First-principles data

1. InGa3P3As in Cm: DFT (PBEsol) unit-cell volume 351.9 Å³, number of atoms in the cell 16
2. ScMgAl2 in P3m1: r2SCAN+rVV10 conventional cell volume 227.8 Å³, number of formula units Z 3
3. Cs3BiBr6 in P42/m: r2SCAN meta-GGA unit cell volume (20 atoms) 807.0 Å³
4. boron monophosphide (BP) in R-3m: PET-OMat-S (machine-learned potential) volume of the conventional unit cell (hexagonal axes, 12 atoms) 141.5 Å³
5. Hg2SiGeP4 in I-4: OFR2 volume of the conventional unit cell 346.2 Å³, number of formula units Z 2, volume per atom 21.64 Å³
6. Al5NP3Sb in Cm: r2SCAN meta-GGA volume of the unit cell (20 atoms) 388.2 Å³
7. Pb6S5Se in C2/m: SevenNet-l3i5 (machine-learned potential) unit cell volume (24 atoms) 662.4 Å³
8. Cs2Hg3Ge2 in I2_13: HSE06+D3 conventional cell volume (Z = 4) 1021 Å³
9. Zr3B2C2 in R-3m: DFT (PBEsol) cell volume (hexagonal axes, 21 atoms) 243.8 Å³
10. Sr2CaAlSi2 in Ibam: r2SCAN meta-GGA unit cell volume 683.5 Å³, number of formula units Z 4
11. hexagonal Fe3Ge: MACE-MPA-0 (machine-learned potential) unit cell volume (8 atoms) 96.68 Å³
12. Zn4SSeTe2 in P2/m: MACE-MPA-0 (machine-learned potential) unit-cell volume (8 atoms) 166.3 Å³
13. SiC2N4 in Pn-3m: WC cell volume V (14 atoms) 297.9 Å³
14. tephroite (manganese(II) orthosilicate): r2SCAN meta-GGA cell volume V (Z = 4) 322.0 Å³, volume per atom 11.50 Å³
15. CoNi4Cu in Cm: EAM (force field) cell volume V (Z = 2) 134.1 Å³, volume per atom 11.17 Å³
16. BaSrAl2Ga2O8 in P-3: PET-MAD-S 1.6 (machine-learned potential) cell volume V 196.3 Å³, number of formula units Z 1
17. PbSnO2 in P4mm: DFT-LDA volume of the conventional unit cell 70.68 Å³, number of atoms in the cell 4, volume per atom 17.67 Å³
18. Pb4SSeTe2 in P4/mmm: PET-OMAD-S (machine-learned potential) conventional cell volume 244.2 Å³, number of formula units Z 1
19. CsNaSeO4 in P-3m1: AM05 conventional cell volume (14 atoms) 259.7 Å³, volume per atom 18.55 Å³
20. cobalt hydroxyfluoride (Co(OH)F) in Pmn2_1: r2SCAN+rVV10 unit cell volume (8 atoms) 70.72 Å³
21. Mg2Hg3Te5 in I-4m2: r2SCAN meta-GGA unit cell volume 695.8 Å³, number of formula units Z 2
22. Mg3BeSe2Te2 in R3m: r2SCAN meta-GGA unit-cell volume (hexagonal axes, 24 atoms) 651.3 Å³, volume per atom 27.14 Å³
23. Ca3Cu3P2Sb in P-62m: r2SCAN meta-GGA cell volume 169.9 Å³, number of formula units Z 1
24. lead dihydroxide (Pb(OH)2) in Pmn2_1: r2SCAN+rVV10 cell volume 121.1 Å³, number of formula units Z 2